Simulation summary

Measurements on FeSO4 (phase not stated) find a formation enthalpy of -928.4 kJ/mol, or -1.604 eV/atom (298 K). r2SCAN+U predicts that β-ferrous sulfate has a heat of formation of -1.64 eV atom⁻¹.